Calculated properties

[r²SCAN with spin–orbit coupling] antiperovskite Mn3NiN (Pm-3m): orbital moment μ_L of Ni for spins parallel to the c axis = 0.038 Bohr magnetons, orbital moment of Ni for a-axis magnetisation = 0.032 Bohr magnetons
[r²SCAN with spin–orbit coupling] tetragonal NiCrSrAs2 (I-4m2): orbital moment μ_L of Ni for spins parallel to the c axis = 0.056 Bohr magnetons, orbital moment of Ni for a-axis magnetisation = 0.039 Bohr magnetons
[r²SCAN with spin–orbit coupling] tetragonal ZnCo2Ti3 (P4/mmm): orbital moment μ_L of Co for spins parallel to the c axis = 0.040 Bohr magnetons, orbital moment of Co for a-axis magnetisation = 0.040 Bohr magnetons
[r²SCAN with spin–orbit coupling] hexagonal Ni3Co4 (P6_3/m): orbital moment μ_L of Ni for spins parallel to the c axis = 0.042 Bohr magnetons, orbital moment of Ni for a-axis magnetisation = 0.042 Bohr magnetons
[r²SCAN with spin–orbit coupling] MnTaTe4 (P-3m1): orbital moment μ_L of Mn for spins parallel to the c axis = 0.059 Bohr magnetons, orbital moment of Mn for a-axis magnetisation = 0.057 Bohr magnetons
[r²SCAN with spin–orbit coupling] VNiRhIr (Pmmm): orbital moment of V for a-axis magnetisation = -0.004 Bohr magnetons
[r²SCAN with spin–orbit coupling] tetragonal TiMnN2 (I4_1/amd): orbital moment μ_L of Ti for spins parallel to the c axis = -0.005 Bohr magnetons, orbital moment of Ti for a-axis magnetisation = -0.003 Bohr magnetons
[r²SCAN with spin–orbit coupling] Ta2FeCoRh2Zn2 (P-4m2): orbital moment μ_L of Ta for spins parallel to the c axis = -0.010 Bohr magnetons, orbital moment μ_L of Co for spins parallel to the c axis = 0.064 Bohr magnetons, orbital moment of Ta for a-axis magnetisation = -0.009 Bohr magnetons, orbital moment of Co for a-axis magnetisation = 0.061 Bohr magnetons